Simulation summary

* Rb2ThBr6 (I4/m, tetragonal), substrate: Si(001): r²SCAN+rVV10 misfit strain for the best simple lattice match to Si(001) 1.0 %, lattice mismatch strain on Si(001) (best symmetry-preserving match) 1.0 %, lattice mismatch strain with Si(001) for the best simple match that retains symmetry 1.0 %, area of the smallest cell lattice-matched to silicon (001) to within 2% 59 Å², strain energy on Si(001) 0.5 meV per atom